Calculated properties

Compound	Space group	Theory	Result
Fe2Pd	Cmmm, orthorhombic	hybrid DFT (HSE06)	cell volume 167.9 Å³; number of atoms in the cell 12
BaCo2O4	Imm2, orthorhombic	r2SCAN+U	cell volume (Z = 4) 428.4 Å³; volume per atom 15.30 Å³
CsNdZnTe3	Cmcm, orthorhombic	r2SCAN+rVV10	unit-cell volume 889.7 Å³; number of formula units Z 4; volume per atom 37.07 Å³
NaYF4	I4_1/amd, tetragonal	DFT (r2SCAN)	unit-cell volume 312.5 Å³; number of formula units Z 4; volume per atom 13.02 Å³